ordered Mg$_{0.25}$Cd$_{0.75}$O [#215], V$_{Mg}$ / r²SCAN with HSE06 band edges (remark: further charges may be stable) / transition level above valence band (+3/+2) 0.42 eV / transition level below conduction band (+3/+2) 1.41 eV / transition level above valence band (+2/+1) 0.89 eV / transition level below conduction band (+2/+1) 0.94 eV / transition level above valence band (+1/-2) 1.15 eV / transition level below conduction band (+1/-2) 0.68 eV
m-zirconia, Mg$_{Zr}$-Al$_{Zr}$ / hybrid DFT (HSE06) (remark: the host may rearrange around Al_Zr–Mg_Zr(0); the host may rearrange around Al_Zr–Mg_Zr(-1)) / transition level above valence band (0/-1) 0.98 eV / transition level below conduction band (0/-1) 4.23 eV
α-quartz GeO2 [P3121], P on Ge's site next to a vacancy of Ge / hybrid DFT (HSE06) (remark: the host may rearrange around P_Ge–v_Ge(0); P_Ge–v_Ge can rearrange into a lower defect) / transition level above valence band (0/-1) 3.30 eV / transition level below conduction band (0/-1) 2.17 eV
ordered Cd$_{0.5}$Zn$_{0.5}$Te [#8], V$_{Zn}$, Wyckoff position 2a (0.49, 0, 0.49) / r²SCAN+rVV10 with HSE06 band edges / transition level above valence band (+2/0) 0.07 eV / transition level below conduction band (+2/0) 1.76 eV / transition level above valence band (0/-1) 0.21 eV / transition level below conduction band (0/-1) 1.63 eV / transition level above valence band (-1/-2) 0.47 eV / transition level below conduction band (-1/-2) 1.37 eV
Ni$_{2}$Sc$_{2}$O$_{7}$ [#227], V$_{Ni}$ / r²SCAN with HSE06 band edges / transition level above valence band (+1/0) 1.01 eV / transition level below conduction band (+1/0) 1.00 eV / transition level above valence band (0/-1) 1.34 eV / transition level below conduction band (0/-1) 0.66 eV
cesium tetrathioarsenate [#62], S$_{i}$ / r²SCAN+rVV10 with HSE06 band edges / transition level above valence band (+2/+1) 0.38 eV / transition level below conduction band (+2/+1) 3.10 eV / transition level above valence band (+1/0) 0.62 eV / transition level below conduction band (+1/0) 2.85 eV / transition level above valence band (0/-1) 3.08 eV / transition level below conduction band (0/-1) 0.40 eV
Zr$_{3}$O$_{3}$N$_{2}$ [#63], C$_{O}$, Wyck. 4c, x/a = 0, y/b = 0.75, z/c = 0.25 / r²SCAN with HSE06 band edges (remark: further charges may be stable) / transition level above valence band (+4/+2) 1.80 eV / transition level below conduction band (+4/+2) 2.28 eV / transition level above valence band (+2/-2) 1.88 eV / transition level below conduction band (+2/-2) 2.19 eV
Nb$_{3}$SBr$_{7}$ [#156], Te$_{Br}$, Wyckoff 3d, x = 0.83, y = 0.17, z = 0.73 / r²SCAN+rVV10 with HSE06 band edges / transition level above valence band (+1/0) 0.15 eV / transition level below conduction band (+1/0) 1.45 eV / transition level above valence band (0/-1) 1.00 eV / transition level below conduction band (0/-1) 0.60 eV
Sr$_{2}$Bi$_{2}$O$_{7}$ [#74], Bi$_{Sr}$, Wyckoff position 4a (0, 0, 0) / hybrid DFT (HSE06) (remark: further charges may be stable) / transition level above valence band (+2/+1) 0.68 eV / transition level below conduction band (+2/+1) 0.99 eV / transition level above valence band (+1/0) 1.66 eV / transition level below conduction band (+1/0) 0.01 eV
Na$_{3}$BP$_{2}$ [#14], Be$_{B}$ / r²SCAN with HSE06 band edges (remark: further charges may be stable) / transition level above valence band (0/-1) 0.73 eV / transition level below conduction band (0/-1) 1.88 eV
gallium nitride, Sn$_{Ga}$-Sn$_{Ga}$ / hybrid DFT (HSE06) / transition level above valence band (+2/+1) 3.06 eV / transition level below conduction band (+2/+1) 0.13 eV
Sc$_{6}$WO$_{12}$ [#148], C$_{O}$, at (0.02, 0.18, 0.88), Wyckoff 18f / r²SCAN with HSE06 band edges (remark: further charges may be stable) / transition level above valence band (+4/0) 2.72 eV / transition level below conduction band (+4/0) 1.94 eV / transition level above valence band (0/-2) 2.90 eV / transition level below conduction band (0/-2) 1.76 eV
KCu4AsS4 [P21], As vacancy / hybrid DFT (HSE06) (remark: further charges may be stable) / transition level above valence band (+1/-2) 1.12 eV / transition level below conduction band (+1/-2) 1.12 eV / transition level above valence band (-2/-3) 1.43 eV / transition level below conduction band (-2/-3) 0.82 eV
tetragonal copper(I) sulfide, V$_{S}$ / r²SCAN with HSE06 band edges / transition level above valence band (0/-1) 1.62 eV / transition level below conduction band (0/-1) 0.12 eV
ordered Mg$_{0.5}$Cd$_{0.5}$Te [#31], Te$_{Cd}$ / r²SCAN+rVV10 with HSE06 band edges / transition level above valence band (+2/+1) 0.24 eV / transition level below conduction band (+2/+1) 2.11 eV / transition level above valence band (+1/0) 0.58 eV / transition level below conduction band (+1/0) 1.77 eV / transition level above valence band (0/-2) 1.48 eV / transition level below conduction band (0/-2) 0.88 eV
ordered MgSe$_{0.2}$S$_{0.8}$ [#139], S$_{Se}$ / DD-RSH-CAM (remark: further charges may be stable) / transition level above valence band (+2/0) 0.31 eV / transition level below conduction band (+2/0) 3.80 eV
hexagonal La2O3 [P-3m1], Si on La's site next to Zr on La's site / PBE0 (remark: the host may rearrange around Si_La–Zr_La(0)) / transition level above valence band (+2/0) 4.82 eV
brannerite-type MgV2O6 [C2/m], Mg on V's site / hybrid DFT (HSE06) / transition level above valence band (-2/-3) 3.21 eV / transition level below conduction band (-2/-3) 0.95 eV
Al$_{4}$GeO$_{8}$ [#12], V$_{Ge}$ / r²SCAN with HSE06 band edges (remark: further charges may be stable) / transition level above valence band (+2/+1) 0.46 eV / transition level below conduction band (+2/+1) 5.49 eV / transition level above valence band (+1/-1) 1.89 eV / transition level below conduction band (+1/-1) 4.06 eV / transition level above valence band (-1/-2) 2.28 eV / transition level below conduction band (-1/-2) 3.67 eV
indium(III) telluride [#109], Te$_{i}$ / hybrid DFT (HSE06) (remark: further charges may be stable) / transition level above valence band (0/-2) 1.61 eV / transition level below conduction band (0/-2) 0.30 eV
MgBe$_{2}$Te$_{3}$ [#9], Li$_{Be}$, Wyckoff position 4a (0.5, 0.24, 0.99) / hybrid DFT (HSE06) / transition level above valence band (0/-1) 0.09 eV / transition level below conduction band (0/-1) 2.67 eV
Cu3GaAl2Se6 [C2], Si on Ga's site / r²SCAN with HSE06 band edges (remark: further charges may be stable) / transition level above valence band (+1/-1) 1.69 eV / transition level below conduction band (+1/-1) 0.23 eV
Ag$_{2}$ZnIn$_{2}$S$_{5}$ [#8], Zn$_{In}$, Wyckoff position 2a (0.81, 0, 0.8) / hybrid DFT (HSE06) / transition level above valence band (0/-1) 0.11 eV / transition level below conduction band (0/-1) 1.13 eV
Ag$_{3}$HfF$_{7}$ [#8], Sc$_{Hf}$ / r²SCAN with HSE06 band edges (remark: further charges may be stable; Its formation energy is below zero at every Fermi level, so either the crystal takes up this defect in bulk, or a competing phase that would limit it isn't listed) / transition level above valence band (0/-1) 2.05 eV / transition level below conduction band (0/-1) 1.45 eV
CuInSeS [Cc], In vacancy / r²SCAN with HSE06 band edges (remark: further charges may be stable) / transition level above valence band (+1/-1) 0.26 eV / transition level below conduction band (+1/-1) 0.75 eV / transition level above valence band (-1/-3) 0.65 eV / transition level below conduction band (-1/-3) 0.35 eV
ordered Ba$_{0.75}$Sr$_{0.25}$O [#65], N$_{O}$, Wyck. 4h, x/a = 0.26, y/b = 0, z/c = 0.5 / hybrid DFT (HSE06) / transition level above valence band (0/-1) 2.05 eV / transition level below conduction band (0/-1) 1.34 eV
monoclinic strontium zinc tungstate, N$_{O}$, 4e (0.27, 0.72, 0.03) / r²SCAN with HSE06 band edges (remark: The perfect crystal gains by a distortion that a defect or a carrier set off in another calculation, so it is probably unstable at 0 K, and these numbers are for the undistorted form) / transition level above valence band (+3/+2) 1.07 eV / transition level below conduction band (+3/+2) 3.51 eV
potassium hexafluoroarsenate [#166], Si$_{As}$ / r²SCAN with HSE06 band edges (remark: further charges may be stable) / transition level above valence band (0/-1) 3.96 eV / transition level below conduction band (0/-1) 4.00 eV
Ag$_{2}$InBS$_{4}$ [#82], F$_{S}$ / hybrid DFT (HSE06) / transition level above valence band (+1/-1) 1.21 eV / transition level below conduction band (+1/-1) 0.94 eV
CuScS$_{2}$ [#156], Mg$_{Cu}$ / r²SCAN with HSE06 band edges / transition level above valence band (+1/0) 1.86 eV / transition level below conduction band (+1/0) 0.03 eV
MgSi$_{2}$B$_{12}$ [#62], V$_{Si}$, Wyck. 4c, x/a = 0.08, y/b = 0.25, z/c = 0.87 / DD-RSH-CAM / transition level above valence band (+2/0) 0.62 eV / transition level below conduction band (+2/0) 2.12 eV / transition level above valence band (0/-1) 1.22 eV / transition level below conduction band (0/-1) 1.53 eV / transition level above valence band (-1/-2) 1.83 eV / transition level below conduction band (-1/-2) 0.91 eV
ordered Mg$_{0.5}$Hg$_{0.5}$Te [#122], Li$_{Mg}$ / r²SCAN+rVV10 with HSE06 band edges / transition level above valence band (+1/-1) 0.20 eV / transition level below conduction band (+1/-1) 1.43 eV